Computed values

We ran DFT (r2SCAN) on NaH₃N₃C₃O₃Cl in R3m and found that its calculated density is 1.651 g/cm3, its average nearest-neighbor distance is 1.283 Å, its lattice parameter a is 8.060 Å, its c-axis lattice parameter is 10.05 Å and its avg. NN distance at the Na site (3 neighbors) is 2.203 Å.
When YIr2Ge2 in I4/mmm is calculated with DFT (r2SCAN), the cell volume per atom is 18 Å³ per atom.